DFT results

At the r2SCANh level, LuTa3O9 (P21/m, No. 11) shows an enthalpy of formation of -3.3 eV per atom.

At the PBEsol level, GaAlAs2 (Pmn21) shows an enthalpy of formation of -0.4 eV per atom.

According to r2SCAN, Sc2NTe (R-3m, No. 166) has an enthalpy of formation of -1.5 eV per atom.

According to r2SCANh, Y3Ta9O26F (P21/m, No. 11) has an enthalpy of formation of -3.3 eV per atom.